First-principles data

Bi₃YO₆ [R-3, no. 148] by r2SCAN meta-GGA => unit cell volume (hexagonal axes) 1038 Å³, number of formula units Z 6
AlInCu₂Se₄ [P-3m1, no. 164] by SevenNet-l3i5 (machine-learned potential) => unit cell volume 198.2 Å³, number of formula units Z 1
Zr₃Mg [Pm-3m, no. 221] by HISS+SOC => unit cell volume 90.57 Å³, number of atoms in the cell 4
BiYLa [P4/nmm, no. 129] by HSE06 hybrid DFT => unit cell volume (6 atoms) 195.1 Å³
PbZn2 [P63/mmc] by optB86b-vdW => unit cell volume 242.8 Å³, number of atoms in the cell 12, volume per atom 20.24 Å³
IrFe₃Y₂ [R-3m, no. 166] by r2SCAN meta-GGA => unit cell volume (hexagonal axes) 308.3 Å³, number of formula units Z 3
ordered WGe₀.₂₅Si₁.₇₅ [P4mm, no. 99] by MACE-MPA-0 (machine-learned potential) => unit cell volume (12 atoms) 164.4 Å³
CdMg₂O₃ [P-3m1, no. 164] by HSEsol => unit cell volume (6 atoms) 61.68 Å³
Ga₆Au₃Pd [P3m1, no. 156] by r2SCAN meta-GGA => unit cell volume 183.3 Å³, number of formula units Z 1
Al₅NiMg [P4/mmm, no. 123] by r2SCAN meta-GGA => unit cell volume (Z = 1) 112.7 Å³, volume per atom 16.10 Å³
Ni2Mn3F10 [C2/m] by r²SCAN+U => unit cell volume (Z = 2) 361.8 Å³
Heusler SnRu₂Mn by r2SCAN meta-GGA (remark: not the ground state) => unit cell volume (16 atoms) 238.6 Å³
calcite CaCO3 [R-3c] by DFT-LDA => unit cell volume (hexagonal axes) 349.4 Å³, number of formula units Z 6
RhAgRb₂F₆ [Fm-3m, no. 225] by r2SCAN meta-GGA => unit cell volume (Z = 4) 652.7 Å³
CaSr₂BaS₄ [Cmmm, no. 65] by vdW-DF2 => unit cell volume 466.6 Å³, number of formula units Z 2
CuLi₂F₄ [P4₁22, no. 91] by r²SCAN+U => unit cell volume 286.7 Å³, number of formula units Z 4
AgMg₆La [R-3m, no. 166] by r2SCAN meta-GGA => unit cell volume (hexagonal axes) 579.8 Å³, number of formula units Z 3
In₃Ag [Cmmm, no. 65] by DFT (PBEsol) => unit cell volume 181.6 Å³, number of formula units Z 2
Ti₂LaNaO₆ [P4/mmm, no. 123] by r2SCAN meta-GGA => unit cell volume (10 atoms) 117.0 Å³
PdRuSi₂ [P2₁, no. 4] by DFT (PBEsol) => unit cell volume (8 atoms) 105.0 Å³
LuLiGeO₄ [P2/c, no. 13] by r2SCAN meta-GGA => unit cell volume (Z = 2) 142.8 Å³, volume per atom 10.20 Å³
Al₃ScZn₂O₈ [R-3m, no. 166] by SG4 => unit cell volume (hexagonal axes, Z = 3) 421.6 Å³
BaInH₃ [Pm-3m, no. 221] by vdW-DF-cx => unit cell volume 78.85 Å³, number of atoms in the cell 5
IrCo₂Mn₃Ge₆ [Cmmm, no. 65] by DFT (PBEsol) => unit cell volume 349.1 Å³, number of atoms in the cell 24
Ni₂Mn [Fd-3m, no. 227] by DFT (PBEsol) (remark: not the ground state) => unit cell volume 279.7 Å³, number of atoms in the cell 24
CdCl₂ [P-3m1, no. 164] by DFT-LDA => unit cell volume (3 atoms) 66.14 Å³
PdNbTiHf [P4mm, no. 99] by r²SCAN+D3(BJ)-ATM => unit cell volume 69.88 Å³, number of atoms in the cell 4
Ga3AlP3Sb [Cm] by DFT-LDA => unit cell volume 345.8 Å³, number of atoms in the cell 16
MoSn₃Se₈ [Pmm2, no. 25] by rev-vdW-DF2 => unit cell volume 292.0 Å³, number of atoms in the cell 12, volume per atom 24.34 Å³
SnSi₄C₅ [R3m, no. 160] by r²SCAN+D3(BJ) => unit cell volume (hexagonal axes) 339.1 Å³, number of formula units Z 3
In₃Ta [Fm-3m, no. 225] by DFT (PBE) => unit cell volume (Z = 4) 368.0 Å³
SnCuNi₂ [Fm-3m, no. 225] by r2SCAN meta-GGA => unit cell volume 207.1 Å³, number of formula units Z 4